Calculated properties

tetragonal YNiPdGe₂ (space group I4̄m2) was studied in r²SCAN, where its hull distance equals 35 meV atom⁻¹, its cohesion energy equals 4.87 eV/atom, its DOS(E_F) equals 0.58 per eV per atom, its unenhanced Sommerfeld coefficient γ equals 6.80 mJ/(mol K²) and its density equals 7.74 g/cm³.

Within r²SCAN+rVV10, LaY3Te4 (space group Cmmm) is found to have a hull distance of 33 meV atom⁻¹, a cohesion energy of 5.02 eV/atom, a DOS(E_F) of 0.59 per eV per atom, an unenhanced Sommerfeld coefficient γ of 11.04 mJ/(mol K²), a density of 6.32 g/cm³ and a formation energy with SOC of -1.602 eV/atom.

triclinic NH₄AuI₃ (space group P1̄) was studied in r²SCAN+rVV10, where its hull distance equals 8 meV atom⁻¹, its cohesion energy equals 2.82 eV/atom, its DOS(E_F) equals 0.07 per eV per atom, its unenhanced Sommerfeld coefficient γ equals 1.53 mJ/(mol K²), its density equals 5.15 g/cm³ and its formation energy with SOC equals -0.329 eV/atom.

monoclinic La₅Zn₂Ga₅ (space group C2/m) was studied in r²SCAN, where its hull distance equals 83 meV atom⁻¹, its cohesion energy equals 3.64 eV/atom, its DOS(E_F) equals 0.57 per eV per atom, its unenhanced Sommerfeld coefficient γ equals 16.0 mJ/(mol K²) and its density equals 6.37 g/cm³.